Computed values

Compound, Space group, Case, Theory, Remark, Result
SrHfxZr1−xO3 (x = 0.25), "I4/mcm, no. 140", random alloy, r2SCAN meta-GGA, "The cell didn't keep the structure that is given, since the atoms of one kind of site moved 0.36 Å together, so its values are those of a distorted form", mixing enthalpy -4.6 meV per atom; interaction parameter Ω -0.123 eV per shared site; D_calc 5.96 g/cm³; relative volume deviation from Vegard's law 0.0 %
YNiSb1−xBix (x = 0.514), "F-43m, no. 216", random alloy, r2SCAN meta-GGA, -, mixing enthalpy 1.1 meV per atom; interaction parameter Ω 0.013 eV per shared site; D_calc 7.99 g/cm³; relative volume deviation from Vegard's law 0.0 %
(MoxTa1−x)2B (x = 0.75), "I4/mcm, no. 140", random alloy, r2SCAN meta-GGA, "The cell didn't keep the structure that is given, since the atoms of one kind of site moved 0.20 Å together, so its values are those of a distorted form", mixing enthalpy -23.9 meV per atom; interaction parameter Ω -0.191 eV per shared site; D_calc 10.86 g/cm³; relative volume deviation from Vegard's law 0.1 %
GexV1−xS (x = 0.75), "Pnma, no. 62", random alloy, r2SCAN+rVV10, "The cell didn't keep the structure that is given, since its atoms moved up to 1.7 Å from their sites and it was strained by 5%, so its values are those of a distorted form", mixing enthalpy 98.3 meV per atom; interaction parameter Ω 1.048 eV per shared site; net spin magnetization 0.00 Bohr magnetons per atom; D_calc 4.11 g/cm³; relative volume deviation from Vegard's law 2.4 %
AgIn(Te1−xSx)2 (x = 0.9), "I-42d, no. 122", random alloy, r2SCAN+rVV10, -, mixing enthalpy 8.5 meV per atom; interaction parameter Ω 0.188 eV per shared site; D_calc 5.08 g/cm³; relative volume deviation from Vegard's law -0.4 %
FexMn1−xAl6 (x = 0.5), "Cmcm, no. 63", random alloy, r2SCAN meta-GGA, -, mixing enthalpy -2.2 meV per atom; interaction parameter Ω -0.060 eV per shared site; net spin magnetization 0.00 Bohr magnetons per atom; D_calc 3.46 g/cm³; relative volume deviation from Vegard's law -0.3 %
Pb0.491Mg0.509S, Fm-3m, random alloy, r2SCAN+rVV10, -, mixing enthalpy 86.0 meV per atom; interaction parameter Ω 0.688 eV per shared site; D_calc 5.50 g/cm³; relative volume deviation from Vegard's law 2.8 %
AlN1−xAsx (x = 0.067), "P63mc, no. 186", random alloy, r2SCAN meta-GGA, -, mixing enthalpy 108.7 meV per atom; interaction parameter Ω 3.494 eV per shared site; D_calc 3.40 g/cm³; relative volume deviation from Vegard's law -0.3 %
In6.25Ga0.75Te10, "R32, no. 155", random alloy, r2SCAN+rVV10, -, mixing enthalpy 1.6 meV per atom; interaction parameter Ω 0.041 eV per shared site; D_calc 5.58 g/cm³; relative volume deviation from Vegard's law 0.1 %
Hf0.741Ti0.259Se2, P-3m1, random alloy, r2SCAN+rVV10, -, mixing enthalpy 9.8 meV per atom; interaction parameter Ω 0.152 eV per shared site; D_calc 6.85 g/cm³; relative volume deviation from Vegard's law 0.3 %
Te1−xSx (x = 0.067), "P3121, no. 152", random alloy, r2SCAN+rVV10, -, mixing enthalpy 10.8 meV per atom; interaction parameter Ω 0.173 eV per shared site; D_calc 6.00 g/cm³; relative volume deviation from Vegard's law -0.2 %
Ta5Si1.5Ga1.5, "I4/mcm, no. 140", random alloy, r2SCAN meta-GGA, -, mixing enthalpy -28.1 meV per atom; interaction parameter Ω -0.300 eV per shared site; D_calc 13.46 g/cm³; relative volume deviation from Vegard's law 0.1 %
LaVxCr1−xO3 (x = 0.5), "P21/c, no. 14", random alloy, r2SCAN+U, -, mixing enthalpy 2.2 meV per atom; interaction parameter Ω 0.043 eV per shared site; net spin magnetization 0.00 Bohr magnetons per atom; D_calc 6.61 g/cm³; relative volume deviation from Vegard's law 0.1 %
AlSb1−xPx (x = 0.745), "F-43m, no. 216", random alloy, r2SCAN+rVV10, -, mixing enthalpy 45.5 meV per atom; interaction parameter Ω 0.480 eV per shared site; D_calc 3.01 g/cm³; relative volume deviation from Vegard's law -0.5 %
CdSnxSi1−xP2 (x = 0.733), "I-42d, no. 122", random alloy, r2SCAN+rVV10, -, mixing enthalpy 9.2 meV per atom; interaction parameter Ω 0.188 eV per shared site; D_calc 4.64 g/cm³; relative volume deviation from Vegard's law -0.1 %
Pd(S1−xSex)2 (x = 0.75), "Pbca, no. 61", random alloy, r2SCAN+rVV10, -, mixing enthalpy 9.1 meV per atom; interaction parameter Ω 0.073 eV per shared site; D_calc 6.27 g/cm³; relative volume deviation from Vegard's law 0.5 %
La2Sn0.7Zr1.3O7, "Fd-3m, no. 227", random alloy, r2SCAN meta-GGA, -, mixing enthalpy 1.5 meV per atom; interaction parameter Ω 0.037 eV per shared site; D_calc 6.26 g/cm³; relative volume deviation from Vegard's law 0.1 %
Nb2.25V0.75B2, "P4/mbm, no. 127", random alloy, r2SCAN meta-GGA, -, mixing enthalpy 55.2 meV per atom; interaction parameter Ω 0.490 eV per shared site; D_calc 7.43 g/cm³; relative volume deviation from Vegard's law 0.9 %
AlxV1−xSb (x = 0.867), "F-43m, no. 216", random alloy, r2SCAN+rVV10, -, mixing enthalpy 3.5 meV per atom; interaction parameter Ω 0.060 eV per shared site; net spin magnetization 0.13 Bohr magnetons per atom; D_calc 4.30 g/cm³; relative volume deviation from Vegard's law 0.3 %
InxDy1−xTaO4 (x = 0.5), "P2/c, no. 13", random alloy, r2SCAN meta-GGA, -, mixing enthalpy 16.5 meV per atom; interaction parameter Ω 0.395 eV per shared site; D_calc 8.60 g/cm³; relative volume deviation from Vegard's law 1.5 %
LaScxPd1−xO3 (x = 0.25), "Pnma, no. 62", random alloy, r2SCAN meta-GGA, -, mixing enthalpy 6.6 meV per atom; interaction parameter Ω 0.176 eV per shared site; net spin magnetization 0.04 Bohr magnetons per atom; D_calc 7.05 g/cm³; relative volume deviation from Vegard's law 0.1 %
GaxSc1−xTaO4 (x = 0.65), "P2/c, no. 13", random alloy, r2SCAN meta-GGA, -, mixing enthalpy 8.3 meV per atom; interaction parameter Ω 0.219 eV per shared site; D_calc 7.72 g/cm³; relative volume deviation from Vegard's law 0.0 %
Mg2Ge0.371Si0.629, "Fm-3m, no. 225", random alloy, r2SCAN meta-GGA, -, mixing enthalpy 0.0 meV per atom; interaction parameter Ω 0.000 eV per shared site; D_calc 2.42 g/cm³; relative volume deviation from Vegard's law 0.0 %
Sr4Hf0.714Ti2.286O10, "I4/mmm, no. 139", random alloy, r2SCAN meta-GGA, -, mixing enthalpy 5.3 meV per atom; interaction parameter Ω 0.167 eV per shared site; D_calc 5.59 g/cm³; relative volume deviation from Vegard's law 0.0 %
Cu3As0.125Sb0.875Se4, "I-42m, no. 121", random alloy, r2SCAN meta-GGA, -, mixing enthalpy 0.6 meV per atom; interaction parameter Ω 0.047 eV per shared site; D_calc 5.75 g/cm³; relative volume deviation from Vegard's law 0.0 %
FexIn1−xPO4 (x = 0.5), "Cmcm, no. 63", random alloy, r2SCAN+U, -, mixing enthalpy 6.5 meV per atom; interaction parameter Ω 0.157 eV per shared site; net spin magnetization 0.00 Bohr magnetons per atom; D_calc 4.34 g/cm³; relative volume deviation from Vegard's law 0.2 %
Nb3SiB, P4/mbm, random alloy, r2SCAN meta-GGA, -, mixing enthalpy 44.4 meV per atom; interaction parameter Ω 0.444 eV per shared site; D_calc 7.37 g/cm³; relative volume deviation from Vegard's law 0.7 %
Ir1−xAux (x = 0.254), "Fm-3m, no. 225", random alloy, r2SCAN meta-GGA, -, mixing enthalpy 272.8 meV per atom; interaction parameter Ω 1.440 eV per shared site; D_calc 21.44 g/cm³; relative volume deviation from Vegard's law -0.2 %
Ca(LuxAl1−x)2O4 (x = 0.125), "Pnma, no. 62", random alloy, r2SCAN meta-GGA, -, mixing enthalpy 43.2 meV per atom; interaction parameter Ω 1.382 eV per shared site; D_calc 4.68 g/cm³; relative volume deviation from Vegard's law 0.6 %
Mg2Ge0.943C0.057, "Fm-3m, no. 225", random alloy, r2SCAN meta-GGA, -, mixing enthalpy 22.4 meV per atom; interaction parameter Ω 1.245 eV per shared site; D_calc 3.09 g/cm³; relative volume deviation from Vegard's law 0.5 %